DFT results

Formula & Symmetry & Functional & Result & experiment \\
\hline
KYBeF$_{6}$ & P2$_{1}$/m, No. 11 & DFT-r2SCAN & energy above hull 0.0 meV/atom; cohesive energy 5.45 eV/atom; density 3.54 g/cm³ & - \\
gadolinium oxycyanamide & P-3m1, No. 164 & DFT-r2SCAN & energy above hull 0.0 meV/atom; cohesive energy 6.73 eV/atom; density 6.31 g/cm³ & - \\
C$_{8}$H$_{8}$Br$_{2}$N$_{4}$O$_{2}$Re & C2/c, No. 15 & r2SCAN+rVV10 & energy above hull 230 meV/atom; cohesive energy 4.91 eV/atom; density 2.81 g/cm³; formation energy with spin-orbit coupling -0.261 eV/atom & - \\
Ho$_{3}$Co$_{11}$B$_{4}$ & P6/mmm, No. 191 & DFT-r2SCAN & energy above hull 33 meV/atom; density 9.39 g/cm³; net moment without 4f moments 10.40 μB per formula unit & - \\
EuLuCuS$_{3}$ & Cmcm, No. 63 & DFT-r2SCAN & energy above hull 0.0 meV/atom; cohesive energy 5.12 eV/atom; density 6.56 g/cm³ & - \\
copper magnesium tin selenide & Pmn2$_{1}$, No. 31 & DFT-r2SCAN & energy above hull 25 meV/atom; cohesive energy 3.47 eV/atom; density 5.06 g/cm³; formation energy with spin-orbit coupling -0.608 eV/atom & Cu2MgSnSe4 (tetragonal, I-42m): density = 5.197 g/cm³ (X-ray density) \\
TaRhGe & F-43m & DFT-r2SCAN & energy above hull 0.0 meV/atom; cohesive energy 6.38 eV/atom; density 11.33 g/cm³; formation energy with spin-orbit coupling -0.614 eV/atom & - \\
AgTcH$_{2}$F$_{8}$ & P-1, No. 2 & r2SCAN+rVV10 & energy above hull 38 meV/atom; cohesive energy 3.71 eV/atom; density 4.03 g/cm³ & - \\